[r²SCAN+rVV10] I4/mmm In(101)/P3̄m1 HfS₂(0001) stack (remark: this method failed a lab check: work of separation): W_sep = 0.472 J m-2
[r²SCAN+rVV10] amorphous Si33Se67 (remark: a learned potential made the glass): harmonic phonon specific heat at 100 K = 0.224 J/(g K), harmonic phonon specific heat at 150 K = 0.279 J/(g K), harmonic phonon specific heat at 200 K = 0.316 J/(g K), harmonic phonon specific heat at 250 K = 0.340 J/(g K), harmonic phonon specific heat at room temperature = 0.356 J/(g K), harmonic phonon specific heat at 400 K = 0.374 J/(g K)
[r²SCAN+rVV10] K11Bi5O12 (P1): magnetic moment = 0.00 μB per atom
[DFT-r2SCAN] Cu11V6O26 (P-1), at 300 K: κ_L = 2.0 W/mK, k_L (no isotope scattering) = 2.0 W/mK, phonon thermal conductivity for a grain size of 100 nm = 1.6 W/mK, lattice contribution to the thermal diffusivity = 0.74 mm²/s, isochoric volumetric heat capacity = 2.76 MJ/(m³ K), heat-capacity-weighted relative anharmonic linewidth (% of phonon frequency) = 3.5
[LAK] Hf2TiZr6Ag3 (Cmmm): N(E) within ~0.4 eV of E_F = 0.807 states/eV per atom
[DFT-r2SCAN] La₃Pt₄Cu₂ (C2/m, monoclinic): ε_2 at 3 eV excluding the intraband (Drude) term = 16, ε_2 at 5 eV excluding the intraband (Drude) term = 7.4
[DFT-r2SCAN] VFeRhIr (I-4m2), 193Ir Mössbauer spectrum: Ir Mössbauer isomer shift with respect to iridium metal = 1.18 mm/s
[DFT-r2SCAN] Nb₂FeSi₂ (Immm, orthorhombic): density of electronic states at ε_F = 0.49 per eV per atom
[r²SCAN with HSE06 band edges] In₃GaP₄ (P4̄3m, cubic), antisite indium on the gallium sublattice, in the growth environment that most promotes this defect (remark: Its formation energy is below zero at every Fermi level, so either the crystal takes up this defect in bulk, or a competing phase that would limit it isn't listed): midgap formation energy = -0.14 eV
[DFT-r2SCAN] NiMn₄N₅ (I4/mmm, tetragonal): E_form = -0.41 eV/atom
[WC+SOC] MgIrZn₂ (I4/mmm, tetragonal): N(E) within ~0.2 eV of E_F = 0.364 states/eV per atom, ⟨v_F⟩ = 6.457 10⁵ m/s
[r²SCAN+rVV10] AmSn₃I₈ (P3m1, trigonal): convex hull distance ΔE_hull = 8 meV atom⁻¹, E_coh = 2.85 eV/atom, crystal density = 5.44 g cm⁻³, formation enthalpy with spin-orbit coupling = -0.760 eV/atom